DFT results

NiBa2Br6 (space group P2_1/c)
functional: r2SCAN+U+rVV10
magnetization M: 0.0 μB per atom

Ni6O7 (space group P-1)
functional: r2SCAN+U
magnetization M: 0.0 μB per atom

Co2CaAs2 (space group I4/mmm)
functional: DFT-r2SCAN
magnetization M: 0.3 μB per atom

NbCoIr (space group P63/mmc)
functional: DFT-r2SCAN
magnetization M: 0.0 μB per atom

Zn2BaAs2 (space group Pnma)
functional: HSE06+D3
magnetization M: 0.0 μB per atom

La2CoCu (space group P21/m)
functional: DFT-r2SCAN
magnetization M: 0.0 μB per atom

ZnTc2MoW2Hf2 (space group P4/mmm)
functional: DFT-r2SCAN
magnetization M: 0.0 μB per atom

Rb2SiF6 (space group Immm)
functional: DFT-r2SCAN
magnetization M: 0.0 μB per atom

Cr4CuGdS8 (space group F-43m)
functional: DFT-r2SCAN
magnetization M: 1.4 μB per atom

MnP-type MoAs
functional: DFT-PBEsol
magnetization M: 0.0 μB per atom

NiSr8 (space group Fm-3m)
functional: DFT-r2SCAN
magnetization M: 0.1 μB per atom

SnCrAgSe2S2 (space group Imm2)
functional: DFT-r2SCAN
magnetization M: 0.0 μB per atom

La4Ga6O15 (space group Ima2)
functional: DFT-r2SCAN
magnetization M: 0.0 μB per atom

NaAgCu2F8 (space group I-4)
functional: r2SCAN+U
magnetization M: 0.0 μB per atom

Hf5Sb3N (space group P6_3/mcm)
functional: DFT-r2SCAN
magnetization M: 0.0 μB per atom

Ag2KTe2 (space group I4/mmm)
functional: r2SCAN+rVV10
magnetization M: 0.0 μB per atom

T-phase FeBiO3
functional: r2SCAN+rVV10
magnetization M: 0.0 μB per atom
measured: FeBiO3 (perovskite): saturation moment per atom 0.01 μB (in a saturating field, 5 K, weak ferromagnetism of canted antiferromagnet, epitaxial film, SQUID magnetometry)

Al2IrRhMn2Ti2 (space group P-4m2)
functional: DFT-r2SCAN
magnetization M: 0.0 μB per atom

In2Co2Zr3 (space group Cmmm)
functional: DFT-r2SCAN
magnetization M: 0.0 μB per atom

Ti4VH10 (space group I4/m)
functional: DFT-r2SCAN
magnetization M: 0.2 μB per atom

Co2BaF6 (space group P-31m)
functional: r2SCAN+U
magnetization M: 0.7 μB per atom

SrMnGa2O6 (space group C2/c)
functional: r2SCAN+U
remark: the magnetic order is undecided
magnetization M: 0.3 μB per atom

1T-VBr2, freestanding sheet, 1 layer
functional: HISS
remark: not the ground state
magnetization M: 1.0 μB per atom

GaBr (space group Cmcm)
functional: optB86b-vdW
magnetization M: 0.0 μB per atom

Cu3ZnTe4 (space group I-42m)
functional: r2SCAN+rVV10
magnetization M: 0.0 μB per atom

ordered Ga0.75Al0.25N (space group Pmn2_1)
functional: DFT-HSE06
magnetization M: 0.0 μB per atom

PdCrF6 (space group P-1)
functional: r2SCAN+U
magnetization M: 0.0 μB per atom

Sn2CuBa (space group Cmcm)
functional: r2SCAN+rVV10
magnetization M: 0.0 μB per atom

MnRaI4 (space group I4_1/amd)
functional: r2SCAN+U+rVV10
magnetization M: 0.0 μB per atom

MnPtNi2 (space group C2/m)
functional: DFT-HSE06
magnetization M: 1.6 μB per atom

Cr3MgTe6 (space group P-31m)
functional: DFT-r2SCAN
magnetization M: 0.8 μB per atom

Al4NiPt2Co (space group Pmmm)
functional: PBEsol+SOC
magnetization M: 0.1 μB per atom